DFT results

r²SCAN predicts that VW4Cr3 in P4/mmm, No. 123 has a calculated band gap with spin-orbit coupling of 0.00 eV. HSEsol predicts that Sr8CuIn14SbSe16S16 in Pm has a calculated band gap with spin-orbit coupling of 1.24 eV, a density of 4.75 g/cm³ and an energy above competing phases of 35 meV/atom. r²SCAN predicts that Ti6InBi in Amm2, No. 38 has a calculated band gap with spin-orbit coupling of 0.00 eV. HSE06 gives Y4BiAs3 in P63/mmc, No. 194 a calculated band gap with spin-orbit coupling of 0.00 eV. r²SCAN predicts that CuAu3GaAl in P21/m, No. 11 has a calculated band gap with spin-orbit coupling of 0.00 eV. HSE06 predicts that tetragonal HgO has a calculated band gap with spin-orbit coupling of 0.00 eV. As measured, HgO (montroydite, Pnma) has a band gap of 1.9 eV. r²SCAN predicts that Pd4BiAs in P21/m, No. 11 has a calculated band gap with spin-orbit coupling of 0.00 eV. r2SCAN+rVV10 predicts that BaCmAgPo3 in Cmcm, No. 63 has a calculated band gap with spin-orbit coupling of 0.36 eV.